First-principles data

Ag3BrCl3 in P21/m by r2SCAN+rVV10 -> energy above the convex hull 12 meV per atom, cohesive energy 2.72 eV/atom, D(EF) 0.57 per eV per atom, γ_bare 9.38 mJ/(mol K²), theoretical density 5.33 g/cc
La1 Ni2 in No. 141 by r2SCAN meta-GGA -> energy above the convex hull 22 meV per atom, cohesive energy 4.67 eV/atom, D(EF) 0.82 per eV per atom, γ_bare 5.82 mJ/(mol K²), theoretical density 7.46 g/cc; vs measured: La1 Ni2 (phase not stated): Sommerfeld coefficient 12.519 mJ/(mol K²) (low-temperature heat capacity)